crystal	space group	theory	result
MoP (molybdenum phosphide)	P63/mmc	HISS	unit cell volume 111.5 Å³; number of atoms in the cell 8
B4N2AsP	Pm	HSEsol	unit cell volume (8 atoms) 70.74 Å³; volume per atom 8.842 Å³